DFT results

Q: What does r²SCAN give for rhombohedral I1 O6 Ra2 Rb1 (space group R-3, No. 148)?
A: The distance to the convex hull is 0.0 meV atom⁻¹, the cohesive energy per atom is 4.04 eV atom⁻¹, the density ρ is 7.10 g/cm^3 and the E_form (SOC) is -1.831 eV atom⁻¹.